DFT results

compound, space group, functional, b-axis refractive index at 589 nm, n(589 nm) at 47° from the a axis, index of refraction at 589 nm for light polarized 19° from the c-axis
Au(NO2)(NO3)4, P21/c, r2SCAN+rVV10 shifted to the HSE06 gap, 1.84, 1.86, 1.98